Calculated properties

At the r2SCAN+rVV10 and r2SCAN level, UH12C8O6 (space group P-1, #2) shows a hole Fröhlich coupling constant of 3.11, a h⁺ polaron binding energy of 142 meV and a mean energy of the longitudinal polar phonons of 45 meV.
At the r2SCAN+rVV10 and r2SCAN level, cubic Na3Sb shows a hole Fröhlich coupling constant of 2.16, a h⁺ polaron binding energy of 40 meV, a hole polaron effective mass of 1.5 m_0 and a mean energy of the longitudinal polar phonons of 18 meV.
According to r2SCAN+rVV10 and r2SCAN, C5H12CuIN2S (space group P-1, #2) has a hole Fröhlich coupling constant of 4.63, a h⁺ polaron binding energy of 85 meV and a mean energy of the longitudinal polar phonons of 17 meV.
According to r²SCAN, aluminum niobium oxide (AlNbO4) (space group Pbcn, #60) has a hole Fröhlich coupling constant of 3.42, a h⁺ polaron binding energy of 300 meV and a mean energy of the longitudinal polar phonons of 83 meV.
According to r²SCAN, Ca6SeS5 (space group C2/m, #12) has a hole Fröhlich coupling constant of 1.92, a h⁺ polaron binding energy of 81 meV, a hole polaron effective mass of 1.2 m_0 and a mean energy of the longitudinal polar phonons of 41 meV.
According to r²SCAN, CdZr4(PO4)6 (space group R-3) has a hole Fröhlich coupling constant of 5.65 and a mean energy of the longitudinal polar phonons of 74 meV.
According to r2SCAN+rVV10 and r2SCAN, barium strontium calcium sulfide (Ba2Sr3CaS6) (space group C2/m, #12) has a hole Fröhlich coupling constant of 2.76, a h⁺ polaron binding energy of 98 meV, a hole polaron effective mass of 1.7 m_0 and a mean energy of the longitudinal polar phonons of 34 meV.
According to r²SCAN, bismuth tantalum oxide (Bi4Ta2O11) (space group P-1, #2) has a hole Fröhlich coupling constant of 5.70 and a mean energy of the longitudinal polar phonons of 65 meV.
At the r2SCAN+rVV10 and r2SCAN level, 3R-MoS2 shows a hole Fröhlich coupling constant of 0.009, a h⁺ polaron binding energy of 0.45 meV, a hole polaron effective mass of 0.74 m_0 and a mean energy of the longitudinal polar phonons of 50 meV.
At the r2SCAN+rVV10 and r2SCAN level, IrSbSe4 (space group C2/m, #12) shows a hole Fröhlich coupling constant of 0.473, a h⁺ polaron binding energy of 9.2 meV, a hole polaron effective mass of 0.58 m_0 and a mean energy of the longitudinal polar phonons of 19 meV.
According to r²SCAN, LiCaSb (space group Pnma) has a hole Fröhlich coupling constant of 0.651, a h⁺ polaron binding energy of 17 meV, a hole polaron effective mass of 0.31 m_0 and a mean energy of the longitudinal polar phonons of 26 meV.
At the r2SCAN+rVV10 and r2SCAN level, potassium zinc antimonide (KZnSb) (space group P-6m2, #187) shows a hole Fröhlich coupling constant of 0.562, a h⁺ polaron binding energy of 11 meV and a mean energy of the longitudinal polar phonons of 19 meV.